{"formula": "Sn2Pt9Ta", "sg": "P4/mmm", "xc": "DFT-r2SCAN", "ε_1 at 633 nm": 20, "optical dielectric constant (imaginary part, 633 nm)": 33}
{"formula": "a-Hf0.52Sr0.39Y0.09O1.406N0.106", "xc": "r2SCAN+rVV10", "remark": "a learned potential made the glass; this method failed its lab check; its conductivities tend to be low", "vibrational thermal conductivity at 600 K in the Allen–Feldman model [W/m-K]": 0.778}
{"formula": "Ta4Mo", "sg": "R-3m", "case": "+2.25% uniaxial strain along [11-20]", "xc": "DFT-HSE06", "near-Fermi-level density of states (DOS, window half-width ≈ 0.2 eV) [states/eV per atom]": 0.849, "energy difference ΔE with respect to the unstrained lattice [meV/atom]": 5.043, "uniaxial normal stress (compression negative) [GPa]": 4.273}
{"formula": "Au6Pd6Ba", "sg": "Immm", "xc": "DFT-r2SCAN", "CIELAB lightness": 77, "a* coordinate in CIELAB color space": 2, "b* value": 6, "C* value in CIELAB color space": 6}
{"formula": "HfCdF6", "sg": "R-3", "xc": "DFT-r2SCAN", "cell volume per atom [Å³/atom]": 18.6}
{"formula": "barium perrhenate", "sg": "P-3m1", "xc": "r2SCAN+rVV10", "conduction-band density-of-states effective mass [m0]": 2.6, "N_C (300 K) [per cm³]": 1e+20, "gap to the next-higher conduction band [eV]": 0.00, "hole effective mass m_h* [m0]": 6.1, "hole DOS mass m_dh [m0]": 21, "effective density of states in the valence band at 300 K [per cm³]": 2.4e+21}
{"formula": "Sn3GeO5", "sg": "P21", "case": "interstitial H (H_{i})", "xc": "the study of a defect (r2SCAN, against HSE06's band edges)", "formation energy of the defect with the Fermi level at mid-gap, under growth conditions that favour it [eV]": 1.34}
{"formula": "NHS7", "sg": "Pnma", "xc": "r2SCAN+SOC", "magnitude of the valence-band spin splitting [meV]": 0.00, "VB spin-splitting coefficient α [eV Å]": 0.00, "spin-orbit-induced spin splitting in the conduction band [meV]": 0.00, "k-linear conduction-band spin-splitting coefficient [eV Å]": 0.00}
{"formula": "AlMn2C", "sg": "R3m", "xc": "r2SCAN+SOC", "magnetocrystalline anisotropy constant [MJ/m³]": -0.85, "MCA energy [meV per magnetic atom]": -0.12}
{"formula": "Ga2CrU", "sg": "P21/m", "xc": "DFT-r2SCAN", "cell volume per atom [Å³/atom]": 17.0}
{"formula": "AgCo4Ti5", "sg": "P4/mmm", "case": "+1% uniaxial strain along [110]", "xc": "PBEsol+DMFT", "maximum long-time d-shell magnetic moment in the paramagnetic phase [μB]": 0.421, "largest unscreened (instantaneous) d-shell local moment [μB]": 1.687, "quasiparticle mass enhancement": 1.514}
{"formula": "Ag(111) on K2NiF4-structured Sr2TiO4(001)", "xc": "r2SCAN+rVV10 with HSE06 band edges", "n-type Schottky barrier height [eV]": 1.35}
{"formula": "NaLiBiSbSe4", "sg": "P2/m", "xc": "DFT-HSE06", "calculated band-gap energy [eV]": 1.35}
{"formula": "monoclinic sodium azide", "xc": "DFT-r2SCAN", "m*_h,b [m0]": 1.9, "effective mass of holes in a direction inclined at 15° to [101] [m0]": 3.0, "effective mass of holes in a direction inclined at 5° to [10−1] [m0]": 9.1}
{"formula": "Co3Fe", "sg": "P21/m", "xc": "DFT-r2SCAN", "net spin moment [μ_B/atom]": 2.15}
{"formula": "stannite ZnAg2SiS4", "xc": "r2SCAN+SOC", "average electron effective mass [m0]": 0.23}